DFT results

sodium trithiophosphate (Na$_{3}$POS$_{3}$) (space group Cmc2$_{1}$, #36), at 300 K | r2SCAN meta-GGA | lattice thermal conductivity in 100 nm grains: 0.93 W/(m K) | lattice thermal diffusivity: 0.66 mm²/s | isochoric heat capacity: 1.74 MJ/(m³ K)